Cu2ZnSnS4 (Pmn21) by r2SCAN => hole Fröhlich polaron binding energy 15 meV, electron Fröhlich polaron binding energy 6 meV
calcium monoaluminate (CaAl₂O₄) (#11) by r2SCAN => hole Fröhlich polaron binding energy 323 meV, electron Fröhlich polaron binding energy 310 meV
silver gallate (AgGaO₂) (#33) by r2SCAN (remark: By 300 K the gap moves by over half of itself, which is too much for a theory of second order) => hole Fröhlich polaron binding energy 262 meV, electron Fröhlich polaron binding energy 47 meV
β-ZnP2 (P21/c) by r2SCAN => hole Fröhlich polaron binding energy 7 meV, electron Fröhlich polaron binding energy 5 meV
cubic SrF2 (Fm-3m) by r2SCAN => hole Fröhlich polaron binding energy 460 meV, electron Fröhlich polaron binding energy 183 meV